First-principles data

Task: estimate the DFT-r2SCAN result for Sc2Al3 (#83).
Answer: resistivity from phonons at 300 K (in the basal plane) 40.84 μΩ cm, resistivity from phonons at 300 K (along c) 29.11 μΩ cm, electron-phonon coupling constant λ 0.299 and electrons' mean free path at 300 K 6.832 nm